Simulation summary

Calculations on Na2 O2 S1 Ti1 (C2/c) with r2SCAN shifted to the HSE06 gap yield a refractive index at 589 nm (along a) of 1.89, a refractive index at 589 nm (perpendicular to the ab plane) of 2.01 and a refractive index at 589 nm (along b) of 2.12. With r²SCAN, we obtain for Ga6 La2 Sr1 (P6/mmm) a permittivity at 633 nm (ε1) of 2.3 and a permittivity at 633 nm (ε2) of 12. With r²SCAN, we obtain for Ge1 In1 O3 (P-31m) a static permittivity of 8.8. Calculations on N4 Ru1 Sc6 (I4/mmm) with r²SCAN yield a density of 4.82 g/cm³, an energy above competing phases of -2 meV/atom, a cohesive energy of 6.24 eV/atom and a states at Fermi level of 0.30 per eV per atom. Calculations on YF3 (P63/m) (at 300 K) with r²SCAN yield a lattice thermal conductivity within one 100 nm grain (a) of 3.9 W/(m K), a lattice thermal conductivity within one 100 nm grain (b) of 3.9 W/(m K) and a lattice thermal conductivity within one 100 nm grain (c) of 7.9 W/(m K). With PET-OMAD-S (machine-learned potential), we obtain for CaAuAgIn (F-43m) a volume of 20.5 Å³/atom. Calculations on HfAuGeSi (P4/nmm) with revTPSS yield a computed band gap of 0.00 eV. With r2SCAN+rVV10, we obtain for C₁₀H₁₀BrO₅P (P-1) a field gradient Vzz (P) of -3.48 ×10²¹ V/m², a field gradient's asymmetry (P) of 0.34, a field gradient Vzz (Br) of 74.1 ×10²¹ V/m², a field gradient's asymmetry (Br) of 0.10, a quadrupole coupling size (Br) of 553 MHz and a highest NQR line (Br) of 277 MHz.